Simulation summary

Crystal & Space group & Method & HSE06 band gap including spin-orbit coupling [eV] & Valence-band-edge spin splitting calculated with HSE06 [meV] & Spin splitting at the bottom of the conduction band with the HSE06 hybrid functional [meV] & HSE06 k-linear spin-splitting coefficient at the CBM [eV Å] & HSE06 Rashba fraction of the CBM spin texture [%] & Fraction of the CBM spin texture along a single axis (HSE06) [%] \\
\hline
Ge3As2Te6 & Cm, monoclinic & HSE06 with spin-orbit coupling & 0.37 & 82 & 98 & 1.67 & 49 & 98 \\